{"compound": "GeSi3O8", "space_group": "Immm", "method": "r2SCAN, quasi-harmonic to first order, at constant pressure, with the electrons' part, if any", "constant-pressure heat capacity Cp at 300 K computed with the r2SCAN functional [J/(mol K)]": 178}
{"compound": "monoclinic Ga2Sr2Si", "space_group": "C2/m", "method": "DFT-r2SCAN", "ΔE_hull [meV/atom]": 58, "cohesion energy [eV per atom]": 3.32, "N(EF) [per eV per atom]": 0.30, "γ_band [mJ/(mol K²)]": 3.55, "calculated density [g/cm3]": 4.29}
{"compound": "orthorhombic TaTiSr3O7", "space_group": "Imm2", "method": "r2SCAN+U", "N(EF) [per eV per atom]": 0.11, "γ_band [mJ/(mol K²)]": 3.0, "calculated density [g/cm3]": 6.13, "ΔEf with SOC [eV per atom]": -3.323}
{"compound": "PdPt2NiGe2", "space_group": "P3m1", "system": "(11-20) surface, 8.0 Å film", "method": "PBEsol+DMFT", "γ [mJ/(mol K²)]": 7.422}
{"compound": "rhombohedral Ni3Mn2P", "space_group": "R-3m", "method": "DFT-r2SCAN", "ΔE_hull [meV/atom]": 2, "cohesion energy [eV per atom]": 4.42, "N(EF) [per eV per atom]": 0.60, "γ_band [mJ/(mol K²)]": 8.52, "calculated density [g/cm3]": 7.47}
{"compound": "monoclinic Ag3CmF7", "space_group": "Cm", "method": "DFT-r2SCAN", "ΔE_hull [meV/atom]": 80, "cohesion energy [eV per atom]": 3.95, "N(EF) [per eV per atom]": 0.52, "γ_band [×10⁻⁴ k_B/K per atom]": 1.48, "calculated density [g/cm3]": 6.71, "total magnetic moment [μB per formula unit]": 6}
{"compound": "orthorhombic Ag3PtY4", "space_group": "Pmm2", "method": "DFT-r2SCAN", "ΔE_hull [meV/atom]": 15, "cohesion energy [eV per atom]": 4.42, "N(EF) [per eV per atom]": 0.68, "γ_band [mJ/(mol K²)]": 12.80, "calculated density [g/cm3]": 7.57, "ΔEf with SOC [eV per atom]": -0.568}
{"compound": "YRhH6", "space_group": "R-3m", "method": "DFT-r2SCAN", "S_298.15 [J/(mol K)]": 106.72}
{"compound": "orthorhombic Zn4Ba3", "space_group": "Immm", "method": "r2SCAN+rVV10, harmonic", "r2SCAN ratio of the top to the bottom of the first phonon gap (1 if gapless)": 1, "r2SCAN ZPE [meV/atom]": 15.5, "S_vib(298 K, r2SCAN) [J/(mol K)]": 352.1, "harmonic ρc_v(298 K) from r2SCAN [MJ/(m³·K)]": 1.269}
{"compound": "tetragonal NbSiAs", "space_group": "P4/nmm", "system": "-3% (110) biaxial strain", "method": "PBEsol+DMFT", "γ [mJ/(mol K²)]": 1.191}
{"compound": "orthorhombic In3Mg2Y", "space_group": "Cmmm", "method": "DFT-r2SCAN", "ΔE_hull [meV/atom]": 15, "cohesion energy [eV per atom]": 2.83, "N(EF) [per eV per atom]": 0.38, "γ_band [mJ/(mol K²)]": 5.34, "calculated density [g/cm3]": 5.66}
{"compound": "tetragonal Ir3Rh12Mn", "space_group": "P4/mmm", "method": "DFT-r2SCAN", "ΔE_hull [meV/atom]": 15, "cohesion energy [eV per atom]": 5.68, "N(EF) [per eV per atom]": 1.07, "γ_band [mJ/(mol K²)]": 40.3, "calculated density [g/cm3]": 14.02, "ΔEf with SOC [eV per atom]": -0.069}
{"compound": "tetragonal VZrSb", "space_group": "I4/mmm", "method": "PBEsol+DMFT", "γ [mJ/(mol K²)]": 5.130}
{"compound": "BaSrRh2Sn2", "space_group": "P4mm", "method": "DFT-r2SCAN", "ΔE_hull [meV/atom]": 29, "cohesion energy [eV per atom]": 4.20, "N(EF) [per eV per atom]": 0.92, "γ_band [mJ/(mol K²)]": 12.96, "calculated density [g/cm3]": 6.67, "ΔEf with SOC [eV per atom]": -0.656}
{"compound": "Ca6GaGe2", "space_group": "Immm", "method": "DFT-r2SCAN", "ΔE_hull [meV/atom]": 96, "cohesion energy [eV per atom]": 3.09, "N(EF) [per eV per atom]": 0.50, "γ_band [mJ/(mol K²)]": 10.62, "calculated density [g/cm3]": 2.87}
{"compound": "Ni3Cu3Zn", "space_group": "P63/m", "method": "DFT-r2SCAN", "ΔE_hull [meV/atom]": 57, "cohesion energy [eV per atom]": 3.89, "N(EF) [per eV per atom]": 0.54, "γ_band [mJ/(mol K²)]": 8.96, "calculated density [g/cm3]": 9.16}